First-principles data

Hg2Mg2STe2Se (Amm2) by Hartree-Fock+SOC -> conventional cell volume 508.3 Å³, number of formula units Z 2
Cs3LiSn4 (Pmmn) by DFT-PBE -> conventional cell volume 732.3 Å³, number of formula units Z 2
ScHfGa6 (P4/mmm, no. 123) by DFT-r2SCAN -> conventional cell volume 134.4 Å³, number of formula units Z 1, volume per atom 16.80 Å³
As2Sb2SeSTe4 (P2/m, no. 10) by r2SCAN+D3(BJ) -> conventional cell volume 283.4 Å³, number of formula units Z 1, volume per atom 28.34 Å³
SrLa3Zn2 (P4/mmm, no. 123) by DFT-PBEsol -> conventional cell volume (Z = 1) 185.1 Å³
Li2CO3 (C2/m, no. 12) by DFT-PBE -> conventional cell volume 226.3 Å³, number of atoms in the cell 24, volume per atom 9.430 Å³
SrBi3Fe3TiO12 (R3) by MACE-MPA-0 (machine-learned potential) -> conventional cell volume (hexagonal axes, Z = 3) 778.4 Å³, volume per atom 12.97 Å³
PdAsP (P213) by DFT-r2SCAN -> conventional cell volume (12 atoms) 203.8 Å³, volume per atom 16.98 Å³
KPtGe2As (I4mm, no. 107) by r2SCAN+rVV10 -> conventional cell volume (10 atoms) 206.7 Å³
ZnTiAg2 (Fm-3m, no. 225) by DFT-r2SCAN -> conventional cell volume (16 atoms) 257.1 Å³
Li2PdO2 (Immm, no. 71) by r2SCAN+rVV10 -> conventional cell volume (Z = 2) 101.9 Å³
GdCd3 (P6_3/mmc, no. 194) by MACE-MPA-0 (machine-learned potential) -> conventional cell volume 196.9 Å³, number of atoms in the cell 8, volume per atom 24.61 Å³
Cs2CuBr4 (Pnma, no. 62) by DFT-r2SCAN -> conventional cell volume 1064 Å³, number of formula units Z 4, volume per atom 37.99 Å³
ordered Mg0.4Zn0.6 (R-3m, no. 166) by DFT-HSE06 -> conventional cell volume (hexagonal axes, 15 atoms) 273.2 Å³
Sr5MgGa2 (I4/mcm, no. 140) by DFT-r2SCAN -> conventional cell volume (32 atoms) 1233 Å³
Cs3SbF6 (R3, no. 146) by PET-MAD-S 1.6 (machine-learned potential) -> conventional cell volume (hexagonal axes) 704.6 Å³, number of atoms in the cell 30, volume per atom 23.49 Å³
CaLaAl2Si2 (C2/m, no. 12) by HISS -> conventional cell volume 271.1 Å³, number of formula units Z 2
hexagonal ZnTiO3 by DFT-HSE06 -> conventional cell volume (hexagonal axes, 30 atoms) 309.4 Å³, volume per atom 10.31 Å³
Sc4Mo2AsTe (Cmmm, no. 65) by DFT-PBEsol -> conventional cell volume (16 atoms) 323.6 Å³, volume per atom 20.22 Å³
LuAl2Si2 (P-3m1, no. 164) by DFT-PBEsol -> conventional cell volume (Z = 1) 94.45 Å³, volume per atom 18.89 Å³
YCu2Ga3 (P6/mmm) by DFT-r2SCAN -> conventional cell volume (Z = 1) 96.85 Å³
CuAlS2 (P-4m2) by DFT-r2SCAN -> conventional cell volume 73.12 Å³, number of formula units Z 1
Ti3Ir2Au3 (P-62m, no. 189) by DFT-r2SCAN -> conventional cell volume (8 atoms) 130.4 Å³
TiMoCN (R3m, no. 160) by DFT-PBEsol -> conventional cell volume (hexagonal axes) 117.7 Å³, number of atoms in the cell 12